| formula | symmetry | method | total magnetic moment per atom [μ_B/atom] |
|---|---|---|---|
| AlZn2CsTe4 | Ama2, No. 40 | HSEsol | 0.00 |
| Li4ZnP2 | I212121 | r²SCAN+rVV10 | 0.00 |